DFT results

| formula | symmetry | system | method | remark | result |
|---|---|---|---|---|---|
| (110) cubic Sr6NbO8 surface | Fm-3m, #225 | outermost layer half a layer of Sr, subsurface 2 O | r²SCAN | - | moment within spheres of topmost atoms (Nb) 0.00 μB |
| MnCo2Al4 | R-3m | (10-11) surface, ending in Al over Co, Al and Mn | r²SCAN | - | moment within spheres of topmost atoms (Mn) 3.19 μB |
| CsAgF3 | I4/mcm | (101) surface, ending in half a plane of F over half a plane of Ag, half a plane of F and CsF | r²SCAN | - | moment within spheres of topmost atoms (Ag) 0.32 μB |
| (010) monoclinic Ni2V2O7 surface | P21/c, #14 | outermost layer O (out of Ni2O5), subsurface V, O, Ni2O4 (out of Ni2O5) and O | r2SCAN+U | - | moment within spheres of topmost atoms (Ni) 1.66 μB |
| (110) tetragonal DyFe4Al8 surface | I4/mmm, #139 | outermost layer half a layer of Fe, subsurface 2 Al | r²SCAN | 4f moments left out | moment within spheres of topmost atoms (Fe) 2.76 μB |